Computed values

Formula; Symmetry; Theory; Hull distance [meV atom⁻¹]; Cohesive energy [eV/atom]; Density of states at the Fermi level [per eV per atom]; Band-structure Sommerfeld coefficient γ_band [mJ/(mol K²)]; D_calc [g/cc]
zirconium niobium boride ZrNb₂B₆; No. 191; r²SCAN; 8; 7.04; 0.25; 5.40; 6.60
Sc3Mg2Co; Cmmm; r²SCAN; 147; 3.39; 1.02; 14.46; 3.06